## K5V3F14 in Cccm
r2SCAN+U results
unit cell volume: 1346 Å³
number of atoms in the cell: 88

## Cu3Ag in I4/mmm
PBEsol+SOC results
unit cell volume (8 atoms): 101.6 Å³

## monoclinic AgF<sub>7</sub>V in P2<sub>1</sub>/m
r2SCAN+U results
unit cell volume: 274.1 Å³
number of atoms in the cell: 18

## triclinic CuH<sub>10</sub>O<sub>16</sub>P<sub>4</sub> in P-1
r2SCAN+rVV10 results
unit cell volume: 284.9 Å³
number of atoms in the cell: 31
volume per atom: 9.190 Å³